DFT results

compound & space group & functional & result \\
\hline
Co$_{2}$Sn$_{3}$ & P6$_{3}$/mmc & DFT (r2SCAN) & imaginary part of the dielectric constant due to interband transitions at 0.5 eV 40; imaginary part of the dielectric constant due to interband transitions at 0.75 eV 42; imaginary part of the dielectric constant due to interband transitions at 1 eV 32; imaginary part of the dielectric constant due to interband transitions at 1.25 eV 34; imaginary part of the dielectric constant due to interband transitions at 1.5 eV 29; imaginary part of the dielectric constant due to interband transitions at 2 eV 21 \\
TaNiIrZn & I$\bar{4}$m2 & DFT (r2SCAN) & imaginary part of the dielectric constant due to interband transitions at 3 eV 17; imaginary part of the dielectric constant due to interband transitions at 5 eV 12 \\